First-principles data

1. ordered Zr<sub>0.5</sub>Ti<sub>0.5</sub>Pd<sub>7</sub> [P4/mmm, No. 123]: r²SCAN bare conduction-electron plasma energy E<sub>p</sub> 4.07 eV, lowest bare plasma energy over all polarisations 3.56 eV, lowest plasmon energy 8.42 eV, −ε′/ε″ (633 nm) 0.14, percentage of solar radiation absorbed by an opaque slab 36 %, visible light transmittance of a 10 nm film 16 %
2. In<sub>2</sub>Te<sub>2</sub>Se [I4<sub>1</sub>md, No. 109]: r²SCAN+rVV10 shifted to the HSE06 gap calculated energy difference ΔE (absorption onset minus band gap) 0.06 eV, direct absorption onset at α = 10 μm⁻¹ 2.85 eV, α<sub>dir</sub>(589 nm) 2.0 per μm, ideal solar cell efficiency for a 0.5 μm thick absorber with direct absorption only 22.4 %
3. CsRbOsO<sub>4</sub> [I-4, No. 82]: PBEsol+SOC calculated minimum vertical band gap 1.413 eV
4. Se<sub>2</sub>S [P2<sub>1</sub>, No. 4], pressurized to 4 GPa: GLLB-SC hole effective mass (harmonic mean over directions) 0.790 mₑ
5. SrCoPuO<sub>5</sub> [C2/c, No. 15]: r²SCAN+U shifted to the HSE06 gap refractive index n (λ → ∞) 2.22, high-frequency dielectric constant ε<sub>∞</sub> 4.91, real refractive index (589 nm) 2.51, Δn(λ → ∞) 0.059, birefringence at 589 nm 0.287, direct absorption onset at α = 1 μm⁻¹ 2.17 eV
6. a-Sb<sub>53</sub>Te<sub>22</sub>Se<sub>7</sub>S<sub>18</sub> (at.%): r²SCAN+rVV10 (remark: a learned potential made the glass; its conductivities tend to be high) Cahill–Pohl κ<sub>min</sub> at 300 K 0.27 W/(m·K), Cahill-Pohl minimum thermal conductivity at high temperature 0.27 W/(m·K), speed of sound (longitudinal) 2.36 km/s, transverse speed of sound 1.29 km/s
7. GaAl<sub>2</sub>N<sub>3</sub> [P3m1, No. 156], (0001)-plane biaxial strain: -2%: PET-OMat-S (machine-learned potential) average lattice thermal conductivity at 300 K 146.3 W/(m·K), lattice thermal conductivity κ<sub>⊥</sub> (normal to c) at 300 K 173.7 W/(m·K), lattice thermal conductivity in the c direction at 300 K 91.67 W/(m·K), κ<sub>l</sub>,avg (300 K, no isotope scattering) 155.0 W/(m·K)
8. Sr<sub>6</sub>InCr(BO<sub>3</sub>)<sub>6</sub> [R-3, No. 148]: r²SCAN+U phonon cut-off frequency ν<sub>max</sub> 1360 cm^-1, frequency of the uppermost LO branch as q → 0 1344 cm^-1, phonon band centre 479 cm^-1, θ<sub>D</sub> (from mean phonon frequency) 918 K, maximum phonon gap width Δω<sub>max</sub> 253 cm^-1, E<sub>ZPE</sub> 89.0 meV atom⁻¹
9. tetragonal perovskite BaTiO<sub>3</sub>, Zr incorporated on the Ba sublattice: DD-RSH-CAM (remark: further charges may be stable; By its imaginary polar vibration the perfect crystal would distort at 0 K, and these numbers are for the undistorted form) 0–0 transition energy for hole capture starting from charge state +1 3.36 eV, E<sub>rel</sub> (h⁺ capture at q = +1) 1.20 eV, average phonon energy ⟨ħω⟩ for hole trapping at a defect of charge +1 79 meV, vertical emission energy for radiative hole capture by the +1 state 2.16 eV, emission FWHM at 300 K for hole capture in charge state +1 0.76 eV
10. PbTi<sub>3</sub>O<sub>7</sub>(100) (P2<sub>1</sub>/m) grown on GaSb(110) (F-43m): r²SCAN+rVV10 work per unit area to separate the interface into two free surfaces 0.397 J/m2, smallest cross-interface atomic separation 1.88 Å, potential step due to the interface dipole -1.07 eV
11. Nb2MoSb [Ama2]: r²SCAN absorption cross section per unit volume of a small sphere in water from 400 to 700 nm 9.2 μm²/μm³, absorption cross section per unit volume of a small sphere in water from 700 to 1350 nm 3.2 μm²/μm³
12. B20 NiSi [P213], Sn substituting for Si, 12.5% Sn: r²SCAN+rVV10 electronic DOS in a window of about ±0.4 eV centered on the Fermi energy 0.342 states/eV per atom
13. ordered PdSn<sub>0.5</sub>Si<sub>0.5</sub> [P2<sub>1</sub>/m, No. 11]: r²SCAN shear modulus 41.5 GPa, Young's modulus 112 GPa, Poisson's ratio ν 0.35, density 8.60 g/cm^3, B 120 GPa, universal anisotropic index 2.4
14. LaAu2Si [Cmcm]: r²SCAN real part of the dielectric constant at a wavelength of 633 nm 4.3, ε″(633 nm) 20
15. Cu<sub>2</sub>CdSiTeS<sub>3</sub> [Cm, No. 8], holes in the valence band: HSE06+SOC maximum power factor per unit relaxation time (PF/τ) at 300 K 16 ×10¹⁰ W/(m K² s), maximum power factor per unit relaxation time (PF/τ) at 600 K 38 ×10¹⁰ W/(m K² s), maximum power factor per unit relaxation time (PF/τ) at 900 K 57 ×10¹⁰ W/(m K² s)
16. CaMgNi [Pnma, No. 62]: r²SCAN Ni 3d electron count per atom (filled states) 9.2, occupied Ni 3d band centre relative to E<sub>F</sub> -1.31 eV
17. Fe<sub>2</sub>NiCuN [P4/mmm, No. 123]: r²SCAN Fe 3d electron count per atom (filled states) 6.6, occupied Fe 3d band centre relative to E<sub>F</sub> -3.17 eV, Ni 3d electron count per atom (filled states) 8.8, occupied Ni 3d band centre relative to E<sub>F</sub> -2.17 eV, Cu 3d electron count per atom (filled states) 9.8, occupied Cu 3d band centre relative to E<sub>F</sub> -2.95 eV
18. Mg<sub>2</sub>SiGeAs<sub>4</sub> [I-4, No. 82]: GGA-PBEsol (remark: doubtful) ε<sub>∞</sub> (isotropic average) 11.24, polarization-averaged long-wavelength refractive index 3.352
19. Ru4Co2NiAl7 [C2/m]: GGA-PBEsol lowest optical-branch frequency at the BZ center (negative for an imaginary mode) 135.1 cm^-1
20. BaMg2RhZn [P4/mmm]: r²SCAN absorption cross section per unit volume of a small sphere in water from 400 to 700 nm 18 μm²/μm³, absorption cross section per unit volume of a small sphere in water from 700 to 1350 nm 13 μm²/μm³
21. Sc<sub>2</sub>YAlO<sub>6</sub> [R-3, No. 148]: r²SCAN isotropic shear modulus μ (Hill approximation) 86.77 GPa, VRH Young's modulus 220.6 GPa, elastic constant C<sub>11</sub> 358.9 GPa, elastic constant C<sub>12</sub> 132.2 GPa, elastic constant C<sub>13</sub> 66.14 GPa
22. Ge<sub>3</sub>S<sub>2</sub>BrCl [Cm, No. 8]: DD-RSH-CAM+SOC calculated minimum vertical band gap 1.149 eV
23. TaNi<sub>7</sub> [Fm-3m, No. 225], under uniaxial strain of +3% in the [110] direction: GGA-PBEsol volume 11.3 Å³/atom
24. CsTcHCl<sub>6</sub> [Cm, No. 8]: r²SCAN+rVV10 Cs 5p electron count per atom (filled states) 6.0, occupied Cs 5p band center relative to the valence band maximum -6.49 eV, Tc 4d electron count per atom (filled states) 5.1, occupied Tc 4d band center relative to the valence band maximum -2.87 eV, H 1s electron count per atom (filled states) 0.5, occupied H 1s band center relative to the valence band maximum -6.60 eV